First-principles data

1. Ni<sub>20</sub>Zn<sub>3</sub>B<sub>6</sub> in No. 225: r2SCAN meta-GGA rigidity modulus 90.5 GPa, modulus of elasticity 240 GPa, Poisson's ratio 0.33, D<sub>calc</sub> 8.49 g/cc, bulk modulus of elasticity 233 GPa, A^U 0.01
2. L12 VPd<sub>3</sub>, +1.6% isotropic strain within the (111) plane: SevenNet-0 (machine-learned potential) (remark: not the ground state) lowest zone-centre optic mode frequency (negative when imaginary) -42.10 1/cm
3. Tl<sub>2</sub>HgCl<sub>2</sub> in No. 63: r2SCAN+rVV10 shifted to the HSE06 gap static refractive index n(0) 2.58, high-frequency dielectric constant ε<sub>∞</sub> 6.68, index of refraction at 589 nm 2.79, zero-frequency electronic birefringence Δn(0) 0.207, optical birefringence at 589 nm 0.210, optical absorption edge at 1 μm⁻¹ (direct transitions only) 1.73 eV
4. Mg<sub>3</sub>Ir<sub>2</sub>PtIn<sub>3</sub> in No. 189: DFT (PBEsol) lowest zone-centre optic mode frequency (negative when imaginary) 72.01 1/cm
5. Ta<sub>3</sub>WMo in No. 12: r2SCAN meta-GGA ρλ figure of merit along the worst transport axis 9.46 ×10⁻¹⁶ Ω m²
6. L12 Pt<sub>3</sub>Zn in No. 221: r2SCAN meta-GGA maximum phonon energy 27 meV
7. CrIr3 in Pm-3m: PET-OMat-S (machine-learned potential) heat of formation -0.21 eV atom⁻¹
8. Cu<sub>2</sub>HgGeTeSe<sub>3</sub> in No. 8, absolute temperature 300 K: r2SCAN+rVV10 frequency ω at which the normalized cumulative κ<sub>L</sub> reaches 50% 22 1/cm, frequency ω at which the normalized cumulative κ<sub>L</sub> reaches 90% 91 1/cm
9. NiGaSn in No. 216: DFT-LDA elastic modulus C<sub>44</sub> 46.74 GPa, Hill-averaged Poisson ratio 0.324, longitudinal sound velocity v<sub>l</sub> (polycrystalline) 4.644 km/s, polycrystalline shear wave velocity 2.371 km/s, Debye temperature (elastic) 310.8 K
10. Ni3Pt2 in P-1: r2SCAN meta-GGA bulk modulus B 220 GPa
11. Ni34Mn3O40 in I4/mmm: r2SCAN+U magnetization M 0.04 μB per atom
12. Sn<sub>2</sub>Se<sub>3</sub> in No. 62: r2SCAN+rVV10 area-averaged γ of the equilibrium crystal shape (ECS) 0.30 J/m^2, percentage of total facet area from the dominant form in the equilibrium morphology 32 %, flatness of the crystal's equilibrium form 1.23, elongation of the Wulff polyhedron 1.69, sphericity (Wulff construction) 0.86, formation energy ΔE<sub>f</sub> for a 5 nm crystallite -0.382 eV atom⁻¹
13. BiMnSe<sub>2</sub>I in No. 12: r2SCAN+rVV10 Bi 6s orbital occupancy per atom 1.9, bismuth 6s band centre (filled states only, valence band top at zero) -10.59 eV, Bi 6p orbital occupancy per atom 2.3, Mn 3d orbital occupancy per atom 5.3, manganese 3d band centre (filled states only, valence band top at zero) -2.91 eV, Se 4p orbital occupancy per atom 4.7
14. MgRhPt<sub>3</sub> in No. 63: r2SCAN meta-GGA theoretical band gap with SOC 0.00 eV
15. LaTlSeTe in No. 187, in the YTlSeTe lattice: HSE06 hybrid DFT theoretical minimum direct band gap 2.384 eV, VRH shear modulus G 21.59 GPa, E<sub>Hill</sub> 56.34 GPa, elastic modulus C<sub>11</sub> 70.16 GPa, elastic modulus C<sub>12</sub> 35.15 GPa, elastic modulus C<sub>13</sub> 36.21 GPa
16. MgZrO<sub>3</sub> in No. 161: r2SCANh high-frequency dielectric constant ε<sub>∞</sub> 3.85, min ω<sub>opt</sub>(Γ) 202 1/cm, highest optical phonon frequency for q → 0 including the nonanalytic term 768 1/cm
17. GeI<sub>3</sub> in No. 148: GLLB-SC theoretical minimum direct band gap 3.334 eV
18. Sc<sub>4</sub>Pd<sub>3</sub> in No. 166: r2SCAN meta-GGA CIE L* 75, CIE a* 1, CIELAB b* 25, metric chroma C*<sub>ab</sub> 25
19. SrIn<sub>6</sub>Sn<sub>2</sub> in No. 164: r2SCAN meta-GGA (remark: metallic, and in good metals electrons carry most of the heat) K/μ 3.56, longitudinal sound velocity 2.82 km/s, transverse sound velocity 1.28 km/s, Debye-averaged speed of sound 1.44 km/s, T<sub>Debye</sub> 142 K, lower limit of lattice thermal conductivity 0.33 W/(m·K)
20. Ni<sub>2</sub>GaSe<sub>3</sub> in No. 9: r2SCAN meta-GGA V<sub>zz</sub> at the Ga nucleus -2.70 ×10²¹ V/m², EFG asymmetry (Ga) 0.51, modulus of the gallium nuclear quadrupole coupling e²Qq/h 11.1 MHz, maximum gallium nuclear quadrupole resonance (NQR) frequency 5.81 MHz
21. Hf<sub>6</sub>MnSi<sub>2</sub> in No. 189: r2SCAN + SOC orbital moment per Mn atom (M ∥ c) -0.046 μ_B, orbital moment per Mn atom (M ∥ a) -0.045 μ_B
22. La<sub>2</sub>Co<sub>7</sub> in No. 166: r2SCAN meta-GGA La 5d orbital occupancy per atom 2.6, occupied La 5d band center relative to the Fermi level -2.66 eV, La 4f orbital occupancy per atom 0.2, occupied La 4f band center relative to the Fermi level -1.75 eV, Co 3d orbital occupancy per atom 7.8, occupied Co 3d band center relative to the Fermi level -2.47 eV
23. SrHfO<sub>3</sub> in No. 74: r2SCAN meta-GGA bulk modulus B 167 GPa
24. Bi2CuY in P4/nmm: r2SCAN+rVV10 Y 4d contribution to N(E<sub>F</sub>) in states per eV per Y atom 0.28, Cu 3d contribution to N(E<sub>F</sub>) in states per eV per Cu atom 0.062, Bi 6s contribution to N(E<sub>F</sub>) in states per eV per Bi atom 0.025, Bi 6p contribution to N(E<sub>F</sub>) in states per eV per Bi atom 0.35
25. SrPdO(AsO<sub>4</sub>) in No. 15: r2SCAN meta-GGA magnetization M 0.00 μB per atom
26. ScZr<sub>8</sub>Co<sub>9</sub>Ni<sub>3</sub>Sn<sub>9</sub> in No. 157: r2SCAN meta-GGA D<sub>calc</sub> 8.03 g/cc, E<sub>coh</sub> 5.02 eV atom⁻¹, DOS at the Fermi level 0.481 per eV per atom
27. EuFe<sub>5</sub> in No. 191: DFT (PBEsol) average volume per atom 13.7 A^3/atom
28. β-KBiSe<sub>2</sub>, holes in the valence band: HSE06 + SOC Seebeck coefficient (1e+18 cm⁻³ doping, 300 K) 753 μV K⁻¹, Seebeck coefficient (1e+19 cm⁻³ doping, 300 K) 555 μV K⁻¹, Seebeck coefficient (1e+20 cm⁻³ doping, 300 K) 356 μV K⁻¹, Seebeck coefficient (1e+21 cm⁻³ doping, 300 K) 161 μV K⁻¹
29. TaPO5 in P4/nmm, Ge substituting for P, 1 in 8: HSE06 hybrid DFT (remark: doubtful: it includes the strain energy of another functional's geometry) substitutional energy 6.10 eV
30. B6P in R-3m: HSE06+D3 heat of formation -0.33 eV atom⁻¹ [experiment: formation enthalpy = -129.7 kJ/mol (298 K, from white phosphorus; uncertainty up to 25 kcal/mol; assumed Debye temperature used, vapour equilibrium)]
31. CaCu<sub>2</sub>AlSi in No. 44: r2SCAN meta-GGA average volume per atom 16.9 A^3/atom
32. LiRuIn<sub>2</sub> (100) surface in No. 225, outermost layer LiRu, subsurface 2 In: r2SCAN meta-GGA workfunction 3.50 eV